Simulation summary

Compound	Symmetry	Method	Result
orthorhombic Hf3SnO8	Pmm2, No. 25	SevenNet-l3i5 (machine-learned potential)	cell volume V (Z = 1) 138.2 Å³
hexagonal YAlSi	P-6m2, No. 187	DFT-LDA	unit cell volume (3 atoms) 56.94 Å³
tetragonal Pb2PtO2F2	I4/mmm, No. 139	DFT (PBEsol)	unit cell volume 216.9 Å³; number of formula units Z 2
rhombohedral WSi2N4	R3m, No. 160	r2SCAN+rVV10	cell volume V (hexagonal axes, Z = 3) 214.6 Å³; volume per atom 10.22 Å³
monoclinic GeV2O6	C2/m, No. 12	r2SCAN+U	unit cell volume (18 atoms) 182.2 Å³
orthorhombic indium orthoniobate (InNbO4)	Pnc2, No. 30	r2SCAN meta-GGA	cell volume V 145.9 Å³; number of formula units Z 2; volume per atom 12.16 Å³
CaLi	Pm-3m	LAK	unit cell volume (2 atoms) 64.58 Å³
tetragonal NpAu2Si2	I4/mmm, No. 139	DFT (PBEsol)	unit-cell volume 178.7 Å³; number of atoms in the cell 10
orthorhombic TaW	Cmmm, No. 65	DFT (PBE)	unit cell volume (4 atoms) 68.21 Å³
ZrTiPt2Cu2In2	P-4m2	MACE-MPA-0 (machine-learned potential)	volume of the unit cell 135.4 Å³; number of atoms in the cell 8
rhombohedral PbBi2ZrO6	R3, No. 146	HSE06 hybrid DFT	unit cell volume (hexagonal axes) 487.8 Å³; number of atoms in the cell 30
K4Ti9Sb6Te6	R-3m	r2SCAN+rVV10	unit cell volume (hexagonal axes) 2025 Å³; number of formula units Z 3; volume per atom 27.00 Å³
Ti3AlO	Cmcm	r2SCAN meta-GGA	unit cell volume (20 atoms) 274.0 Å³
tetragonal Ce3O4Te	P4/mmm, No. 123	r2SCAN+U	volume of the unit cell (Z = 1) 147.6 Å³
Zr2PbSiO8	I-4m2	DFT (PBE)	unit cell volume 310.1 Å³; number of formula units Z 2; volume per atom 12.92 Å³
Mg3Se2Te	Cc	HSE06 hybrid DFT	cell volume (24 atoms) 687.2 Å³